DFT results

MnFeB3 (Cmcm)
functional: r²SCAN
twist of the spin spiral: 518 ° per nm
period of the spin spiral: 7 Å
angle from collinear of the spiral's nearest spins that turn: 76 °